Within HSE06, the boron 1s core state in beta-WB (Cmcm) is found to have a core-level binding energy referenced to the Fermi level of 189.00 eV.
Within HSE06, the nickel 2p3/2 core state in In1 La2 Ni2 (P4/mbm) is found to have a core-level binding energy referenced to the Fermi level of 849.94 eV.
The Te 3d core level of Hg5Te4S (R3m) (reference: NiTe2, in space group 164) was studied in r2SCAN, where its core-level binding energy referenced to the Fermi level equals 572.41 eV, its core-level shift equals -0.21 eV, its initial-state contribution to the binding energy shift equals -0.63 eV and its screening correction to the initial-state core-level shift equals 0.42 eV.
Within r2SCAN, the germanium 3d core state in Heusler Co2MnGe (reference: germanium, in space group 227) is found to have a core-level binding energy referenced to the Fermi level of 28.83 eV, a core-level shift of -0.53 eV, an initial-state contribution to the binding energy shift of -0.26 eV and a screening correction to the initial-state core-level shift of -0.28 eV.
The aluminum 2p3/2 core state in Al4 Sr1 (I4/mmm) was studied in HSE06, where its core-level binding energy referenced to the Fermi level equals 72.64 eV.
Within r2SCAN, the scandium 2p core state in Al4 Co2 Hf1 Sc1 (Amm2) (reference: scandium, in space group 194) is found to have a core-level binding energy referenced to the Fermi level of 398.40 eV, a core-level shift of 0.10 eV, an initial-state contribution to the binding energy shift of -0.24 eV and a screening correction to the initial-state core-level shift of 0.34 eV.